| Compound | Symmetry | Functional | Mass per unit volume [g/cc] | Energy above the lowest-energy combination of other phases [meV atom⁻¹] | Cohesive energy per atom [eV atom⁻¹] | Density of states at the Fermi energy [per eV per atom] |
|---|---|---|---|---|---|---|
| Cs2Cd6As5 | Imm2 | r2SCAN | 5.71 | 145 | 1.95 | 0.19 |
| MnFeB | Ima2 | r2SCAN | 7.14 | 87 | 4.92 | 0.57 |